Computed values

Compound  Space group  Functional  Unscreened plasma energy of free electrons [eV]  Least unscreened plasma energy over polarisations [eV]  Lowest plasmon [eV]  Width of clear window above plasmon [eV]  Sunlight absorbed by an opaque piece [%]
RbK2Te3  Cmcm, No. 63  r2SCAN+rVV10  3.55  0.12  2.75  0.00  66